First-principles data

Ba6Ga2Mg2O30OsSr4Ta2W3 in Immm by r2SCAN+U -> unit cell volume 1287 Å³, number of formula units Z 2
C6PbSi5 in P3m1 by GGA-PBEsol -> unit cell volume (Z = 1) 137.8 Å³, volume per atom 11.49 Å³
LaYO2(O2) in Cm by r2SCAN0 -> unit cell volume (12 atoms) 167.6 Å³
MnRuSi4 in P4/mmm by MACE-MPA-0 (machine-learned potential) -> unit cell volume (Z = 1) 82.12 Å³